Calculated properties

## Au3Sn [Fm-3m]
DFT-PBEsol results
volume of the unit cell (16 atoms): 299.3 Å³